Formula	Theory	Separation work [J/m²]	Shortest nearest-neighbor distance across the interface [Å]	Interface dipole barrier [eV]
ε-GaSe(0001)/tetragonal BaO2(110) interface, fit 2	r2SCAN+rVV10	0.311	3.40	0.711